{"formula": "ZnPtZr", "sg": "P6̄2m", "xc": "DFT-HSE06", "remark": "without LO-TO splitting", "maximum zone-center phonon frequency (no LO-TO splitting) [cm-1]": 216}
{"formula": "ordered GeZnS₀.₅Te₁.₅", "sg": "P4/mmm", "xc": "SevenNet-0 (machine-learned potential)", "remark": "without LO-TO splitting", "maximum zone-center phonon frequency (no LO-TO splitting) [cm-1]": 185}
{"formula": "CsNbCl₆ (cesium hexachloroniobate(V))", "sg": "F4̄3m", "xc": "DFT-PBEsol", "remark": "without LO-TO splitting", "maximum zone-center phonon frequency (no LO-TO splitting) [cm-1]": 357}
{"formula": "hcp Fe", "sg": "P63/mmc", "xc": "MEAM (force field)", "remark": "without LO-TO splitting", "maximum zone-center phonon frequency (no LO-TO splitting) [cm-1]": 257}
{"formula": "Sr₆Se₃TeS₂", "sg": "C2/m", "case": "keeping the Ba₆Se₃TeS₂ lattice", "xc": "PET-OMAD-S (machine-learned potential)", "remark": "without LO-TO splitting", "maximum zone-center phonon frequency (no LO-TO splitting) [cm-1]": 164}
{"formula": "Rh₃Ti₂Mg", "sg": "P4/mmm", "xc": "DFT-PBEsol", "remark": "without LO-TO splitting", "maximum zone-center phonon frequency (no LO-TO splitting) [cm-1]": 335}
{"formula": "SnPb2O4", "sg": "P1", "case": "+1.5% biaxial strain in the (001) plane", "xc": "r²SCAN+rVV10", "remark": "without LO-TO splitting", "maximum zone-center phonon frequency (no LO-TO splitting) [cm-1]": 665}
{"formula": "Ni₉PtPd₂", "sg": "P4/mmm", "xc": "MACE-MPA-0 (machine-learned potential)", "remark": "without LO-TO splitting", "maximum zone-center phonon frequency (no LO-TO splitting) [cm-1]": 240}
{"formula": "PbCa₂Br₆", "sg": "C2/m", "case": "+1.2% isotropic strain within the (001) plane", "xc": "rVV10", "remark": "without LO-TO splitting", "maximum zone-center phonon frequency (no LO-TO splitting) [cm-1]": 219}
{"formula": "AgMg₂BaSi", "sg": "I4mm", "xc": "DFT-PBEsol", "remark": "without LO-TO splitting", "maximum zone-center phonon frequency (no LO-TO splitting) [cm-1]": 281}
{"formula": "BiAgSeS", "sg": "P3m1", "xc": "DFT-HSE06", "remark": "without LO-TO splitting", "maximum zone-center phonon frequency (no LO-TO splitting) [cm-1]": 288}
{"formula": "Ca₂N₂F", "sg": "C2/c", "case": "-2% isotropic strain within the (001) plane", "xc": "DFT-PBEsol", "remark": "without LO-TO splitting", "maximum zone-center phonon frequency (no LO-TO splitting) [cm-1]": 1289}